First-principles data

At the PBEsol+DMFT at 600 K with a fixed double counting level, orthorhombic La2Fe4SnGe3 (lanthanum iron tin germanide) (space group Amm2) (double counting: fixed, bands: pbesol, kelvin: 600) shows a proportion of states on the magnetic ions at the poorer edge of the DMFT band gap, defined as 0 if the gap is absent or set by a broad band of 0.00 %.

At the r2SCAN+DMFT at 600 K level, Nb2VN3 (space group P-6m2) (double counting: following, bands: r2scan, kelvin: 600) shows a proportion of states on the magnetic ions at the poorer edge of the DMFT band gap, defined as 0 if the gap is absent or set by a broad band of 0.00 %.

According to PBEsol+DMFT at 600 K with a fixed double counting, rhombohedral intermetallic Th2TcMn3 (space group R-3m) (double counting: fixed, kelvin: 600) has a proportion of states on the magnetic ions at the poorer edge of the DMFT band gap, defined as 0 if the gap is absent or set by a broad band of 0.00 %.

At the r2SCAN+DMFT at 600 K with a fixed double counting level, Li2Co2Rh2Ga5 (space group Cmcm) (double counting: fixed, bands: r2scan, kelvin: 600) shows a proportion of states on the magnetic ions at the poorer edge of the DMFT band gap, defined as 0 if the gap is absent or set by a broad band of 0.00 %.